Within r2SCAN+U, Na5Cr(PO4)2F2 (P-3, trigonal) is found to have a hull distance of 0.0 meV/atom and a density of 3.07 g/cc.
Within r2SCAN meta-GGA, NaCa2LaO4 (P2/m, monoclinic) is found to have a hull distance of 51 meV/atom, a cohesive energy (E_coh) of 5.57 eV/atom and a density of 4.32 g/cc.
Li3GdAt6 (C2, monoclinic) was studied in r2SCAN+rVV10, where its hull distance equals 2 meV/atom, its density equals 6.64 g/cc and its formation energy per atom including spin-orbit coupling equals -1.084 eV/atom.
Within r2SCAN+rVV10, YAuTe2 (Ima2, orthorhombic) is found to have a hull distance of 32 meV/atom, a cohesive energy (E_coh) of 4.33 eV/atom, a density of 8.19 g/cc and a formation energy per atom including spin-orbit coupling of -1.029 eV/atom.
Within r2SCAN+rVV10, C14H12N4O2S (P-1, triclinic) is found to have a hull distance of 265 meV/atom, a cohesive energy (E_coh) of 5.04 eV/atom and a density of 1.53 g/cc.
Within r2SCAN+U, MnZrO3 (R3c, rhombohedral) is found to have a hull distance of 28 meV/atom and a density of 5.28 g/cc.
PdRhF6 (R-3) was studied in r2SCAN meta-GGA, where its hull distance equals 14 meV/atom, its cohesive energy (E_coh) equals 3.49 eV/atom and its density equals 5.48 g/cc.
Within r2SCAN meta-GGA, Pa2S5 (C2/c) is found to have a hull distance of 0.0 meV/atom, a cohesive energy (E_coh) of 5.70 eV/atom, a density of 6.70 g/cc and a formation energy per atom including spin-orbit coupling of -1.781 eV/atom.